Calculated properties

## Pd4Cu3In intermetallic (space group Im-3m)
r²SCAN results
unit cell volume: 228.3 Å³
number of atoms in the cell: 16